Compound  Symmetry  Case  Functional  Result
BeHg4Se5  I-4  under biaxial strain of -1% in the (001) plane  PET-OMAD-S (machine-learned potential)  lowest q = 0 optical phonon frequency ν_opt (minus sign if imaginary) 25.49 cm⁻¹
Heusler YPd2Bi  -  -  r²SCAN  density of states at the Fermi energy including spin-orbit interaction 0.25 per eV per atom
antimonene on BiClTe  -  -  HSE06 with r²SCAN's spin-orbit shift  calculated energy gap of the top layer 1.47 eV
BaRh2Sb  R-3m  -  r²SCAN+rVV10  elastic tensor component C11 159 GPa; elastic tensor component C12 69.9 GPa; elastic tensor component C13 33.5 GPa; elastic tensor component C33 96.2 GPa; elastic tensor component C44 13.6 GPa; elastic tensor component C14 -1.5 GPa
SmIr4B4  P42/n  -  r²SCAN  CIELAB lightness L* 75; CIELAB a* -1; colour coordinate b* 3; C* 3
Ta15C14  Immm  (001) surface  r²SCAN  electron work function 3.38 eV
Cs2PuB2O7  C2/c  -  r²SCAN+U  hull distance 0.0 meV atom⁻¹; theoretical density 5.13 g/cm3
copper antimony disulfide (001) on tetragonal lead titanate (100)  -  -  r²SCAN+rVV10  interface separation energy 0.55 J/m^2; shortest nearest-neighbour distance across the interface 1.98 Å; dipole-induced potential shift at the interface 0.46 eV